Task: estimate the r2SCAN meta-GGA result for monoclinic Al2 Cu3 Ga1 Se6 [C2, no. 5] (remark: signs depend on the cell's orientation).
Answer: ionic part of the EO coefficient r61 0.62 pm/V, ionic part of the EO coefficient r43 -0.63 pm/V, ionic part of the EO coefficient r12 0.52 pm/V, ionic part of the EO coefficient r32 -0.48 pm/V, ionic part of the EO coefficient r52 -0.06 pm/V and ionic part of the EO coefficient r63 -0.06 pm/V

Task: estimate the r2SCAN meta-GGA result for monoclinic Al2 Ge1 O7 Sr2 [P2₁, no. 4] (remark: signs depend on the cell's orientation).
Answer: ionic part of the EO coefficient r43 0.40 pm/V, ionic part of the EO coefficient r12 -0.23 pm/V, ionic part of the EO coefficient r41 -0.18 pm/V, ionic part of the EO coefficient r22 -0.11 pm/V, ionic part of the EO coefficient r52 -0.01 pm/V and ionic part of the EO coefficient r63 0.02 pm/V

Q: What does r2SCAN and r2SCAN+rVV10 give for tetragonal As4 Ga2 Mg1 Sn1 [I4̄2m, no. 121] (remark: signs depend on the cell's orientation)?
A: The ionic part of the EO coefficient r63 is 1.05 pm/V and the ionic part of the EO coefficient r41 is 1.19 pm/V.